GGA-PBEsol predicts that Ta6NiAs2 [#189] has a unit-cell volume (Z = 1) of 145.2 Å³. r²SCAN predicts that KY(NH2)4 [C2/c] has a volume of the unit cell of 613.2 Å³ and a number of formula units Z of 4. optPBE-vdW gives Y3Mg4Al2 [C2/m] a volume of the conventional unit cell (Z = 2) of 439.1 Å³ and a volume per atom of 24.39 Å³. r²SCAN gives Bi2WO6 [#12] a conventional cell volume (Z = 4) of 498.2 Å³. GGA-PBE gives BeCO3 [#28] a cell volume V (Z = 4) of 211.4 Å³. SCAN+rVV10 gives KNa2P [Pmmn] a conventional cell volume (Z = 2) of 219.3 Å³. PET-OMAD-S (machine-learned potential) gives Al a conventional cell volume of 64.73 Å³ and a number of atoms in the cell of 4. r²SCAN gives U2ReGe10 [#123] a volume of the conventional unit cell of 244.0 Å³ and a number of formula units Z of 1. GFN1-xTB (tight binding) gives Ge9C [#8] a cell volume V (20 atoms) of 434.0 Å³. r2SCAN-L gives Ti2Ge3C5 [P3m1] a unit cell volume (10 atoms) of 125.2 Å³. HSE gives LaCe2I2Br5 [#139] a cell volume V (40 atoms) of 1306 Å³ and a volume per atom of 32.65 Å³. GGA-PBE gives Ga2Al3P3As2 [#160] a conventional cell volume (hexagonal axes) of 657.9 Å³ and a number of formula units Z of 3. HSE gives CsRb3As4H4 [#1] a volume of the unit cell (12 atoms) of 334.7 Å³ and a volume per atom of 27.89 Å³. PET-OMat-S (machine-learned potential) gives Mg2Hf2Sc [#139] a unit cell volume of 224.0 Å³, a number of formula units Z of 2 and a volume per atom of 22.40 Å³. HISS predicts that Ta2ZrCN2 [#6] has a unit cell volume of 72.54 Å³ and a number of formula units Z of 1. MACE-MPA-0 (machine-learned potential) predicts that Ag2PbGeSe4 [#82] has a cell volume of 477.5 Å³ and a number of formula units Z of 2.